At the r²SCAN+rVV10 level, Pnma Sr2Si(001) on P63/mmc K3P(0001) shows a work of separation of 0.53 J/m², a shortest distance across of 3.09 Å and an interface dipole of 1.11 eV.
According to r²SCAN+rVV10, the PaAs(100)/LaP(100) interface (remark: this method failed a lab check: work of separation) has a work of separation of 2.26 J/m².
According to r²SCAN+rVV10, R-3m Bi2Te3(0001) on R-3m RbLaS2(0001) has a work of separation of 0.21 J/m² and a shortest distance across of 3.81 Å.
At the r²SCAN+rVV10 level, the SrS(100)/LiAlGe(100) interface shows a work of separation of 1.02 J/m², a shortest distance across of 2.35 Å and an interface dipole of -2.36 eV.
According to r²SCAN+rVV10, the Cu(100)/Ir(100) interface has a work of separation of 4.44 J/m², a shortest distance across of 2.43 Å and a contact potential of -0.972 eV.
According to r²SCAN+rVV10, Fm-3m PbSe(110) on P2/c InTaO4(110) has a work of separation of 0.66 J/m², a shortest distance across of 2.33 Å and an interface dipole of -0.14 eV.
According to r²SCAN+rVV10, I4/mcm Co2B(110) on P4/mmm MnPt(110) has a work of separation of 3.88 J/m², a shortest distance across of 2.46 Å and a contact potential of 0.26 eV.
At the r²SCAN+rVV10 level, CuAu(101) on MoB(112) (α-MoB structure) shows a work of separation of 3.06 J/m², a work of adhesion (at most twice the metal's surface energy) of 2.81 J/m², a contact angle of 0 degrees and a spacing of 1.83 Å.
At the r²SCAN+rVV10 level, P4/nmm CaHI(001) on Fm-3m BaS(100) shows a work of separation of 0.226 J/m², a shortest distance across of 3.73 Å and an interface dipole of 0.0540 eV.
According to r²SCAN+rVV10, I-42d ZnSnAs2(101) on P63/m Si3N4(11-20) has a work of separation of 1.48 J/m², a shortest distance across of 1.95 Å and an interface dipole of -2.28 eV.
According to r²SCAN+rVV10, Pnma CuSbS2(001) on Pm-3m SrZrO3(100) has a work of separation of 0.777 J/m², a shortest distance across of 1.96 Å and an interface dipole of 1.10 eV.
According to r²SCAN+rVV10, the Ni3Se2(10-11)/hexagonal BN(0001) interface (remark: this method failed a lab check: work of separation) has a work of separation of 0.36 J/m².
According to r²SCAN+rVV10, the trigonal Si3N4(10-10)/K2SO4(001) interface has a work of separation of 1.65 J/m², a shortest distance across of 1.74 Å and an interface dipole of 2.78 eV.
At the r²SCAN+rVV10 level, the CsGeI3(11-20)/InP(110) interface shows a work of separation of 0.294 J/m², a shortest distance across of 3.09 Å and an interface dipole of -0.646 eV.
At the r²SCAN+rVV10 level, the Ir(110)/ZrAl3(001) interface shows a work of separation of 5.79 J/m², a shortest distance across of 2.39 Å and a contact potential of 0.870 eV.
According to r²SCAN+rVV10, P31c Si3N4(10-10) on Pnnm RuSb2(110) has a work of separation of 1.26 J/m², a shortest distance across of 2.05 Å and an interface dipole of 0.290 eV.